{"formula": "As₂TeSe₂", "sg": "No. 166", "case": "temperature: 600, doping: 20", "xc": "r²SCAN", "Fermi surface complexity factor at 600 K for an electron concentration of 10²⁰ cm⁻³": 11.3, "n-type power factor anisotropy at 600 K (best-axis peak over worst-axis value at the same doping)": 2.7, "p-type Fermi surface complexity factor N_v*K* at 10²⁰ cm⁻³ and 600 K": 8.8, "p-type power factor anisotropy at 600 K (best-axis peak over worst-axis value at the same doping)": 1.6, "dual-sign Seebeck coefficient at 600 K [uV/K]": -30}